DFT results

Compound & Space group & Functional & Remark & Result \\
\hline
AgPt(PO$_4$)$_2$ & P$\bar{1}$ & DFT (r2SCAN) & - & energy above hull 64 meV/atom; cohesive energy 4.64 eV/atom; states at Fermi level 0.27 per eV per atom; unenhanced Sommerfeld coefficient 7.6 mJ/(mol K²); density 5.20 g/cm³; formation energy with spin-orbit coupling -1.485 eV/atom \\
Zr-V-Pd compound Zr$_2$VPd & P4/mmm & DFT (r2SCAN) & - & energy above hull 17 meV/atom; cohesive energy 5.39 eV/atom; states at Fermi level 0.79 per eV per atom; unenhanced Sommerfeld coefficient 7.44 mJ/(mol K²); density 7.60 g/cm³ \\
amorphous Ge$_{17}$S$_{83}$ & - & r²SCAN+rVV10 & a learned potential made the glass & vibrational entropy at 300 K 3.79 k_B per atom; zero-point energy 43.4 meV/atom \\
amorphous Si$_{34}$C$_{52}$H$_{14}$ (density 2.204 g/cm³) & - & r²SCAN+rVV10 & a learned potential made the glass & vibrational entropy at 300 K 1.103 k_B per atom; zero-point energy 134 meV/atom \\